Computed values

With r2SCAN+rVV10, we obtain for GeSb2Te4(0001) (R-3m) grown on SrV2O6(100) (Pnma) a W_sep of 0.186 J/m², a d_min (film–substrate) of 2.85 angstrom and an interfacial dipole shift of -1.70 eV.